Mg$_3$CdBeSeTe$_4$ (space group Cm) by GGA-PBEsol → density ρ 4.411 g cm⁻³, ⟨d$_{NN}$⟩ 2.594 Å, a-axis lattice constant 23.09 Å, lattice parameter b 4.319 Å, unit-cell parameter c 6.136 Å, β (conventional cell) 105.3 °
KPt$_2$S$_3$ (space group R$\bar{3}$m) by r²SCAN → formation energy -0.81 eV per atom
ZB indium phosphide, nearest-neighbor Vac$_{\mathrm{In}}$–Si$_{\mathrm{In}}$ pair by HSE (remark: Si_In–v_In(+1) can rearrange into a lower defect; the host may rearrange around Si_In–v_In(+1); Si_In–v_In can rearrange into a lower defect; another spin is within 0.1 eV) → net magnetic moment of the defect with charge +1 1 μ_B
Fe$_7$Si (space group I4/mmm) by SCAN+rVV10 → net magnetization 2.07 μB/atom
strontium zinc oxide (space group Pna2$_1$), hole-type charge carriers by r²SCAN with spin–orbit coupling (remark: The holes are so heavy that they may hop rather than move in bands, which the calculation assumes) → Seebeck coefficient at 900 K and a carrier concentration of 1e+18 cm⁻³ 887 μV/K, Seebeck coefficient at 900 K and a carrier concentration of 1e+19 cm⁻³ 689 μV/K, Seebeck coefficient at 900 K and a carrier concentration of 1e+20 cm⁻³ 490 μV/K, Seebeck coefficient at 900 K and a carrier concentration of 1e+21 cm⁻³ 292 μV/K
K$_2$Na$_3$OsO$_6$ (space group C2/m), 189Os Mössbauer spectrum by r²SCAN → osmium isomer shift δ$_{IS}$ (rel. to Ir-189 source) -1.80 mm/s
ZrNb$_2$Ge$_2$ (space group P4/mbm) by r²SCAN → reflectivity at 450 nm 49 %, reflectivity at 550 nm 51 %, reflectivity at 633 nm 53 %, reflectivity at 650 nm 53 %
interface between YCu$_2$ and diamond (100) by r²SCAN with HSE06 band edges (remark: this method failed its lab check) → Schottky barrier Φ$_n$ 4.31 eV, Schottky barrier Φ$_p$ 0.99 eV
Fm$\bar{3}$m Pt (111)/P6$_3$/m Ti$_3$Se$_4$ (10$\bar{1}$0) junction by r²SCAN+rVV10 → ideal work of separation (W$_{sep}$) 2.36 J m-2, shortest film–substrate distance 2.36 Å, work function difference (film minus the substrate) 2.06 eV
crystalline MoNbC$_2$ deposited on HfO$_2$, with 7 O/nm² at the interface by r²SCAN (remark: a learned potential made the glass; this method failed its lab check) → effective workfunction Φ$_{eff}$ 4.548 eV
RbGaZrCl$_6$ (space group P$\bar{3}$1c) by r²SCAN+rVV10 → average Bader volume of Rb 28.7 Å³, average Bader volume of Ga 23.5 Å³, average Bader volume of Zr 11.7 Å³, average Bader volume of Cl 35.0 Å³
Sr$_4$RuO$_6$ (space group R$\bar{3}$c), at 600 K by r²SCAN → grain-interior phonon thermal conductivity parallel to a at 100 nm grain size 1.9 W m⁻¹ K⁻¹, b-axis κ$_{ph}$ within one 100 nm crystallite 1.9 W m⁻¹ K⁻¹, lattice thermal conductivity along the c axis within a single 100 nm grain 2.4 W m⁻¹ K⁻¹
TiCo4Zn (space group F-43m) by r²SCAN → net magnetization 0.92 μB/atom
FrLaHgS3 (space group Cmcm) by r²SCAN+rVV10 → minimum Hg–S interatomic distance 2.48 Å, minimum La–S interatomic distance 2.90 Å, minimum Fr–S interatomic distance 3.57 Å
KVO2(SeO4)·3H2O (space group P21), holes by HSE06 with spin–orbit coupling (remark: The holes are so heavy that they may hop rather than move in bands, which the calculation assumes) → Seebeck coefficient at 900 K and a carrier concentration of 1e+18 cm⁻³ 818 μV/K, Seebeck coefficient at 900 K and a carrier concentration of 1e+19 cm⁻³ 620 μV/K, Seebeck coefficient at 900 K and a carrier concentration of 1e+20 cm⁻³ 422 μV/K, Seebeck coefficient at 900 K and a carrier concentration of 1e+21 cm⁻³ 221 μV/K
SrPu$_2$S$_4$ (space group Cmcm) by r²SCAN+rVV10 → unsigned on-site spin magnetic moment (Pu, w/ SOC) 4.48 μ_B